[r2SCAN+D3(BJ)] gallium tantalate [C2/m, #12] (remark: doubtful): hole conductivity effective mass (directional harmonic mean) = 2.638 mₑ
[r2SCAN meta-GGA] AuCrS4 [P2/m, #10]: band-gap shift per unit pressure = -34.0 meV/GPa, theoretical band gap volume deformation potential = 1.68 eV, theoretical slope of the minimum direct gap vs. ln(V/V0) = 0.78 eV, logarithmic volume derivative of the magnetic moment = 0.25, bulk modulus B = 49.4 GPa